Simulation summary

r2SCAN+D3(BJ)-ATM predicts that trigonal KAgTiF6 (space group P312, no. 149) has a unit cell volume (9 atoms) of 151.5 Å³.

PET-OMAD-S (machine-learned potential) predicts that trigonal NbVInC (space group P-3m1, no. 164) has a unit cell volume of 114.2 Å³ and a number of atoms in the cell of 8.

EAM (force field) gives rhombohedral Au4Cu (space group R-3m, no. 166) a unit cell volume (hexagonal axes) of 241.3 Å³ and a number of atoms in the cell of 15.

PET-MAD-S 1.6 (machine-learned potential) predicts that rhombohedral Al5P2As2Sb (space group R3m, no. 160) has a unit cell volume (hexagonal axes) of 694.1 Å³ and a number of formula units Z of 3.